According to r2SCAN+rVV10 shifted to the HSE06 gap, C8H16N2S4 (space group P2_1/c) has an energy at which direct absorption first reaches 1 per micrometre of 4.35 eV, a calculated absorption onset energy minus bandgap of 0.08 eV, an energy at which direct absorption first reaches 10 per micrometre of 4.51 eV, an α_direct at λ = 589 nm of 0.00 per μm and a limiting efficiency of a 0.5-micrometre-thick solar cell based on the direct absorption spectrum of 0.0 %.
According to r2SCAN shifted to the HSE06 gap, Ge3N4 (space group P31c) has an energy at which direct absorption first reaches 1 per micrometre of 4.36 eV, a calculated absorption onset energy minus bandgap of 0.56 eV, an energy at which direct absorption first reaches 10 per micrometre of 5.47 eV, an α_direct at λ = 589 nm of 0.00 per μm and a limiting efficiency of a 0.5-micrometre-thick solar cell based on the direct absorption spectrum of 0.0 %.
According to r2SCAN+rVV10 shifted to the HSE06 gap, Cl4 K2 Na1 Rb1 (space group Cmcm) has an energy at which direct absorption first reaches 1 per micrometre of 6.16 eV, a calculated absorption onset energy minus bandgap of 0.06 eV, an energy at which direct absorption first reaches 10 per micrometre of 7.13 eV, an α_direct at λ = 589 nm of 0.00 per μm and a limiting efficiency of a 0.5-micrometre-thick solar cell based on the direct absorption spectrum of 0.0 %.
According to r2SCAN shifted to the HSE06 gap, K2Mg(SO4)2·6H2O (space group P2_1/c) has an energy at which direct absorption first reaches 1 per micrometre of 8.05 eV, a calculated absorption onset energy minus bandgap of 0.91 eV, an energy at which direct absorption first reaches 10 per micrometre of 9.16 eV, an α_direct at λ = 589 nm of 0.00 per μm and a limiting efficiency of a 0.5-micrometre-thick solar cell based on the direct absorption spectrum of 0.0 %.
At the r2SCAN+rVV10 shifted to the HSE06 gap level, C10H22MgN4O16P4 (space group P-1) shows an energy at which direct absorption first reaches 1 per micrometre of 5.84 eV, a calculated absorption onset energy minus bandgap of 0.08 eV, an energy at which direct absorption first reaches 10 per micrometre of 5.93 eV, an α_direct at λ = 589 nm of 0.00 per μm and a limiting efficiency of a 0.5-micrometre-thick solar cell based on the direct absorption spectrum of 0.0 %.
According to r2SCAN+U shifted to the HSE06 gap, Zn3V2Si4O14 (space group C2/c) has an energy at which direct absorption first reaches 1 per micrometre of 3.26 eV, a calculated absorption onset energy minus bandgap of 0.24 eV, an energy at which direct absorption first reaches 10 per micrometre of 3.29 eV, an α_direct at λ = 589 nm of 0.00 per μm and a limiting efficiency of a 0.5-micrometre-thick solar cell based on the direct absorption spectrum of 2.4 %.
At the r2SCAN shifted to the HSE06 gap level, F2 S1 Th1 (space group Pmmn) shows an energy at which direct absorption first reaches 1 per micrometre of 4.06 eV, a calculated absorption onset energy minus bandgap of 0.05 eV, an energy at which direct absorption first reaches 10 per micrometre of 4.39 eV, an α_direct at λ = 589 nm of 0.00 per μm and a limiting efficiency of a 0.5-micrometre-thick solar cell based on the direct absorption spectrum of 0.0 %.
At the r2SCAN+U shifted to the HSE06 gap level, Cl5 Cs1 U1 (space group C2/c) shows an energy at which direct absorption first reaches 1 per micrometre of 4.53 eV, a calculated absorption onset energy minus bandgap of 1.18 eV, an energy at which direct absorption first reaches 10 per micrometre of 4.95 eV, an α_direct at λ = 589 nm of 0.00 per μm and a limiting efficiency of a 0.5-micrometre-thick solar cell based on the direct absorption spectrum of 0.1 %.
According to r2SCAN shifted to the HSE06 gap, Na2BeH4 (space group Pnma) has an energy at which direct absorption first reaches 1 per micrometre of 6.06 eV, a calculated absorption onset energy minus bandgap of 0.50 eV, an energy at which direct absorption first reaches 10 per micrometre of 6.68 eV, an α_direct at λ = 589 nm of 0.00 per μm and a limiting efficiency of a 0.5-micrometre-thick solar cell based on the direct absorption spectrum of 0.0 %.
At the r2SCAN shifted to the HSE06 gap level, Ge1 Li2 O4 Pb1 (space group Pmn2_1) shows an energy at which direct absorption first reaches 1 per micrometre of 4.41 eV, a calculated absorption onset energy minus bandgap of 0.00 eV, an energy at which direct absorption first reaches 10 per micrometre of 4.74 eV, an α_direct at λ = 589 nm of 0.00 per μm and a limiting efficiency of a 0.5-micrometre-thick solar cell based on the direct absorption spectrum of 0.0 %.
At the r2SCAN shifted to the HSE06 gap level, Y3ScO6 (space group Cmc21) shows an energy at which direct absorption first reaches 1 per micrometre of 5.71 eV, a calculated absorption onset energy minus bandgap of 0.32 eV, an energy at which direct absorption first reaches 10 per micrometre of 6.30 eV, an α_direct at λ = 589 nm of 0.00 per μm and a limiting efficiency of a 0.5-micrometre-thick solar cell based on the direct absorption spectrum of 0.0 %.
According to r2SCAN shifted to the HSE06 gap, gamma-Li3PO4 has an energy at which direct absorption first reaches 1 per micrometre of 8.74 eV, a calculated absorption onset energy minus bandgap of 0.87 eV, an energy at which direct absorption first reaches 10 per micrometre of 9.24 eV, an α_direct at λ = 589 nm of 0.00 per μm and a limiting efficiency of a 0.5-micrometre-thick solar cell based on the direct absorption spectrum of 0.0 %.